At the r²SCAN level, a neutral In antisite on the Cu site (InCu) (site 3 of 3) in ZrCu₉In₂ (R3̄m) (supercell size: 36 atoms, reference: pure elements) shows a defect formation enthalpy ΔH_f of 0.5 eV.
At the GGA-PBEsol level, neutral interstitial N (Nᵢ) in Ti₂ZnO (P2₁/m) (supercell size: 32 atoms, reference: pure elements) (remark: doubtful: it relaxed to a cell whose proportions differ from the given one's by over 8%) shows a defect formation enthalpy ΔH_f of -1.8 eV.
At the SOGGA level, the neutral Sr self-interstitial (Srᵢ) in SrZn₃Ga₉ (P1̄) (supercell size: 26 atoms, reference: pure elements) (remark: doubtful: it includes the strain energy of another functional's geometry) shows a defect formation enthalpy ΔH_f of 0.0 eV.
At the r²SCAN level, the neutral Ga self-interstitial (Gaᵢ) in YPd₅Ga (P4/mmm) (supercell size: 28 atoms, reference: pure elements) shows a defect formation enthalpy ΔH_f of -1.8 eV.
At the HSE06 level, a neutral Co antisite on the Fe site (CoFe) (next to 3 Co, 7 Fe and 4 Ge) in Fe₄CoGe₂ (R3̄m) (supercell size: 28 atoms, reference: pure elements) (remark: doubtful: it includes the strain energy of another functional's geometry) shows a defect formation enthalpy ΔH_f of -0.4 eV.
According to r2SCAN+SOC, the neutral La self-interstitial (Laᵢ) in La₂Ta₂O₅Se₂ (I4/mmm) (supercell size: 33 atoms, reference: pure elements) has a defect formation enthalpy ΔH_f of -1.3 eV.
At the BLYP level, a neutral La-site vacancy (VLa) in LaRuCoB₂ (I4̄m2) (supercell size: 25 atoms, reference: pure elements) (remark: doubtful: it includes the strain energy of another functional's geometry) shows a defect formation enthalpy ΔH_f of 2.7 eV.
According to GGA-PBEsol, a neutral Ge-on-Rh antisite (14-fold site) in Mg2Rh3Ge2 (R-3m) (28-atom cell, from the pure elements) has a defect formation enthalpy ΔH_f of 1.6 eV.
At the r²SCAN level, a neutral Zr vacancy in Zr4Pd3CuSn4 (P-43m) (Zr-rich) shows a defect formation enthalpy ΔH_f of 1.7 eV.
At the GGA-PBEsol level, a neutral Hf antisite on the Rh site (HfRh) in Hf₄RhAu (P4/mmm) (supercell size: 24 atoms, reference: pure elements) shows a defect formation enthalpy ΔH_f of 3.4 eV.
According to LDA, a neutral S interstitial in Cd4SSe3 (Amm2) (32-atom cell, from the pure elements) (remark: doubtful: it includes the strain energy of another functional's geometry) has a defect formation enthalpy ΔH_f of 0.8 eV.
According to vdW-DF-C09, a neutral Ga interstitial in In2Ga3As5 (Cm) (30-atom cell, from the pure elements) (remark: doubtful: it includes the strain energy of another functional's geometry) has a defect formation enthalpy ΔH_f of 2.4 eV.
At the SevenNet-l3i5 (machine-learned potential) level, a neutral Mo-site vacancy (VMo) (6-fold site) in ZrMoCN (P3) (supercell size: 36 atoms, reference: pure elements) shows a defect formation enthalpy ΔH_f of 1.0 eV.
At the PET-MAD-S 1.6 (machine-learned potential) level, a neutral Se antisite on the Sn site (SeSn) (site 2 of 2) in CdSn₃Se₄ (R3̄m) (supercell size: 32 atoms, reference: pure elements) shows a defect formation enthalpy ΔH_f of 1.6 eV.
According to MACE-MPA-0 (machine-learned potential), a neutral Ni-site vacancy (VNi) (next to 4 Ni and 8 Pt) in NiPt (C2/m) (32-atom cell, Ni-rich growth conditions) has a defect formation enthalpy ΔH_f of 1.2 eV.
According to r²SCAN, a neutral C-site vacancy (VC) in Cr₃SnC₆SbTe₂ (P3m1) (C-rich) has a defect formation enthalpy ΔH_f of 7.8 eV.
At the r²SCAN level, a neutral Ga antisite on the Cr site (GaCr) in MgCrGaS₄ (Imma) (supercell size: 28 atoms, reference: pure elements) shows a defect formation enthalpy ΔH_f of 1.0 eV.
At the GGA-PBEsol level, a neutral Lu antisite on the Ra site (LuRa) in Ra₂LuMoO₆ (Fm3̄m) (supercell size: 40 atoms, reference: pure elements) shows a defect formation enthalpy ΔH_f of 2.1 eV.
At the r²SCAN level, the neutral C self-interstitial (Cᵢ) in Si₆CGe₅ (Pm) (supercell size: 24 atoms, reference: pure elements) shows a defect formation enthalpy ΔH_f of 0.9 eV.
At the r²SCAN level, a neutral lattice vacancy (VCo) in α-Co (P6₃/mmc) (Co-rich) shows a defect formation enthalpy ΔH_f of 1.9 eV. Experiment gives Co (P63/mmc) a vacancy formation energy of 1.34 eV (positron angular correlation).
At the HSE06 level, a neutral Ga-site vacancy (VGa) in Sc₃GaO (P6₃/mmc) (supercell size: 30 atoms, reference: pure elements) (remark: doubtful: it includes the strain energy of another functional's geometry) shows a defect formation enthalpy ΔH_f of 4.3 eV.
According to r2SCAN+rVV10, a neutral N-site vacancy (VN) in Ti₂N (P3̄m1) (27-atom cell, N-rich growth conditions) has a defect formation enthalpy ΔH_f of 4.6 eV.
According to r²SCAN, a neutral Ce-site vacancy (VCe) (17-fold site) in Ce₅Fe₂B₆ (R3̄m) (supercell size: 52 atoms, reference: pure elements) (remark: doubtful: this method may have relaxed the cell to another structure than the given one) has a defect formation enthalpy ΔH_f of 1.6 eV.
According to r²SCAN, a neutral Ti vacancy in TiMnGe (P-62m) (Ti-rich) has a defect formation enthalpy ΔH_f of 3.3 eV.